Calculated properties

[r²SCAN] BaBPO5 in P3221 (remark: signs depend on the cell's orientation): electro-optic tensor element r11 = 0.31 pm/V, electro-optic tensor element r41 = 0.28 pm/V
[r²SCAN] Mg3Ga2S6 in R3 (remark: signs depend on the cell's orientation): electro-optic tensor element r11 = -2.20 pm/V, electro-optic tensor element r13 = 0.67 pm/V, electro-optic tensor element r51 = 0.52 pm/V, electro-optic tensor element r33 = -0.44 pm/V, electro-optic tensor element r41 = 0.13 pm/V, electro-optic tensor element r22 = -0.09 pm/V
[r2SCAN and r2SCAN+rVV10] In2TeS5 in P1 (remark: signs depend on the cell's orientation): electro-optic tensor element r51 = 1.08 pm/V, electro-optic tensor element r42 = 0.96 pm/V, electro-optic tensor element r61 = 0.91 pm/V, electro-optic tensor element r62 = 0.63 pm/V, electro-optic tensor element r41 = 0.16 pm/V, electro-optic tensor element r22 = 0.08 pm/V
[r²SCAN] InGa3N4 in P3m1 (remark: signs depend on the cell's orientation): electro-optic tensor element r13 = -1.09 pm/V, electro-optic tensor element r51 = -0.91 pm/V, electro-optic tensor element r22 = 0.48 pm/V, electro-optic tensor element r33 = 0.16 pm/V
[r²SCAN] CaWON2 in P1 (remark: signs depend on the cell's orientation): electro-optic tensor element r22 = 8.37 pm/V, electro-optic tensor element r42 = -8.33 pm/V, electro-optic tensor element r63 = -6.74 pm/V, electro-optic tensor element r11 = -5.16 pm/V, electro-optic tensor element r32 = -5.11 pm/V, electro-optic tensor element r62 = -3.41 pm/V
[r²SCAN] MgCd2S3 in Imm2 (remark: signs depend on the cell's orientation): electro-optic tensor element r13 = 2.43 pm/V, electro-optic tensor element r51 = 2.43 pm/V, electro-optic tensor element r42 = -2.24 pm/V, electro-optic tensor element r23 = -2.12 pm/V, electro-optic tensor element r33 = 0.05 pm/V